Calculated properties

crystal, space group, functional, unit cell volume [Å³], number of formula units Z
Mg₄La₂ZnHg₃, Amm2, r2SCAN, 494.3, 2